{"formula": "Sc2Cd6SnC", "sg": "R3m", "xc": "DFT-r2SCAN", "ρ [g/cc]": 7.10, "decomposition energy ΔEd (compound minus competing phases) [meV atom⁻¹]": 83, "E_coh [eV atom⁻¹]": 2.77, "DOS at EF [per eV per atom]": 0.42}